Simulation summary

orthorhombic Sn₂Zr₁₁Te₃ (space group No. 22) was studied in r2SCAN+rVV10, where its unit-cell volume (64 atoms) equals 1430 Å³ and its volume per atom equals 22.34 Å³.

cubic GaAuRb₂Cl₆ (space group No. 225) was studied in PBE, where its volume of the conventional unit cell equals 1087 Å³, its number of formula units Z equals 4 and its volume per atom equals 27.17 Å³.

orthorhombic Y₄SeS₃Cl₄ (space group No. 42) was studied in rVV10, where its unit-cell volume (48 atoms) equals 1307 Å³.

Within r2SCAN+rVV10, monoclinic TiAlS₃ (space group No. 12) is found to have a conventional cell volume of 1459 Å³ and a number of formula units Z of 16.

monoclinic In₂GaAlP₃Bi (space group No. 8) was studied in PBE0, where its unit-cell volume (16 atoms) equals 405.9 Å³.

Within r2SCAN, tetragonal PbCuAg₂Te₄ (space group No. 121) is found to have a unit cell volume of 507.3 Å³ and a number of atoms in the cell of 16.

Within PET-OMAD-S (machine-learned potential), LiNbO3-type ZnGeO3 (space group R3c) is found to have a unit cell volume (hexagonal axes, 30 atoms) of 286.4 Å³.

tetragonal Rh₃NiCa₂Sb₄ (space group No. 115) was studied in r2SCAN, where its cell volume (10 atoms) equals 211.0 Å³.

Mn3ZnO4 (space group P-43m) was studied in PET-OMat-S (machine-learned potential) (remark: not the ground state), where its unit cell volume (8 atoms) equals 110.1 Å³.

Within GFN1-xTB (tight binding), face-centered cubic Pt is found to have a conventional cell volume (4 atoms) of 69.22 Å³.

tetragonal Ru₁₀FeNb₅B₄ (space group No. 83) was studied in r2SCAN, where its volume of the unit cell (20 atoms) equals 259.8 Å³.

orthorhombic Pt₃KO₆ (space group No. 65) was studied in r2SCAN, where its cell volume V (Z = 2) equals 243.2 Å³.

Within PET-OMAD-S (machine-learned potential), K4IBrCl2F4 (space group Amm2) is found to have a cell volume of 565.0 Å³, a number of atoms in the cell of 24 and a volume per atom of 23.54 Å³.

monoclinic C₁₀F₈ (space group No. 14) was studied in vdW-DF3-opt2, where its unit cell volume (Z = 2) equals 426.2 Å³ and its volume per atom equals 11.84 Å³.

TiCrSn4 (space group P6222) was studied in r2SCAN, where its unit cell volume (18 atoms) equals 393.7 Å³.

monoclinic Pd₃GdAs₂ (space group No. 12) was studied in r2SCAN, where its unit cell volume (36 atoms) equals 644.0 Å³.

cubic Ru₃Zr (space group No. 221) was studied in PW91, where its volume of the unit cell equals 62.26 Å³, its number of atoms in the cell equals 4 and its volume per atom equals 15.56 Å³.

BaNi2Ge2O7 (space group I4/mmm) was studied in HISS (remark: not the ground state), where its unit cell volume equals 252.0 Å³ and its number of formula units Z equals 2.

PtAl2 (space group I4/mcm) was studied in PET-MAD-S 1.6 (machine-learned potential), where its unit cell volume equals 194.0 Å³ and its number of formula units Z equals 4.

orthorhombic InBiO₄ (space group No. 65) was studied in r2SCAN, where its unit cell volume equals 160.3 Å³ and its number of formula units Z equals 2.

Within r2SCAN, monoclinic VHfMgN₃ (space group No. 11) is found to have a unit-cell volume (12 atoms) of 123.7 Å³.

skutterudite Os₄CeP₁₂ was studied in LDA, where its cell volume (34 atoms) equals 513.7 Å³.

cubic PdMg₃ (space group No. 225) was studied in PBE, where its unit cell volume equals 294.4 Å³ and its number of formula units Z equals 4.

Within r2SCAN+rVV10, RbSnCl2F (space group Cmcm) is found to have a volume of the conventional unit cell (20 atoms) of 597.0 Å³.

tetragonal GaCuSiSe₄ (space group No. 82) was studied in r2SCAN+rVV10, where its unit cell volume equals 319.1 Å³ and its number of atoms in the cell equals 14.

orthorhombic BaSeCl (space group No. 71) was studied in HSE06, where its unit cell volume (Z = 4) equals 410.3 Å³.

Cu4Cd2Ge2SeSTe6 (space group Cm) was studied in HSE06, where its unit cell volume (32 atoms) equals 859.0 Å³.

Within r2SCAN, kesterite-type SnMgCu₂Se₄ is found to have a unit cell volume (16 atoms) of 383.5 Å³.

cubic spinel In₂CdO₄ was studied in SCAN, where its conventional cell volume (56 atoms) equals 773.9 Å³ and its volume per atom equals 13.82 Å³.

Within r2SCAN, tetragonal Sn₂Si₅C (space group No. 82) is found to have a volume of the unit cell (16 atoms) of 317.6 Å³.

trigonal InGaBN₃ (space group No. 156) was studied in PBE, where its unit cell volume equals 134.0 Å³, its number of formula units Z equals 2 and its volume per atom equals 11.16 Å³.

rhombohedral NaNCO (space group No. 160) was studied in LDA, where its unit cell volume (hexagonal axes) equals 154.7 Å³, its number of atoms in the cell equals 12 and its volume per atom equals 12.89 Å³.